Computed values

[r²SCAN+rVV10] orthorhombic Pb2US4 [Pbam, No. 55]: unit-cell volume = 370.9 Å³, number of formula units Z = 2
[DFT (r2SCAN)] triclinic LiLu15Ti7WO40 [P1, No. 1]: unit-cell volume (64 atoms) = 888.3 Å³
[BEEF-vdW] Au2NiSn [P4/nmm]: unit-cell volume = 142.1 Å³, number of formula units Z = 2
[DFT (r2SCAN)] hexagonal SrAgSn [P63/mmc, No. 194]: unit-cell volume = 173.4 Å³, number of atoms in the cell = 6
[hybrid DFT (HSE06)] monoclinic NaSnF2I [P21/m, No. 11]: unit-cell volume (10 atoms) = 237.2 Å³, volume per atom = 23.72 Å³
[DFT (PBEsol)] CoAl3 [P42/mnm]: unit-cell volume (16 atoms) = 239.1 Å³, volume per atom = 14.94 Å³
[rVV10] C8H24Al2N2 [P21/c] (remark: doubtful: two programs disagree under rVV10): unit-cell volume (Z = 2) = 628.2 Å³
[MACE-MPA-0 (machine-learned potential)] tetragonal CoAg7 [I4/mmm, No. 139]: unit-cell volume (16 atoms) = 277.0 Å³